Calculated properties

| Crystal | Functional | Remark | Lattice thermal conductivity κL at 300 K [W/(m K)] |
|---|---|---|---|
| amorphous FeBP (atomic ratio Fe:B:P = 68:13:19) | r2SCAN | a learned potential made the glass; this method failed its lab check | 0.83 |
| amorphous CoZrB (atomic ratio Co:Zr:B = 63:15:22) | r2SCAN | a learned potential made the glass; this method failed its lab check | 0.78 |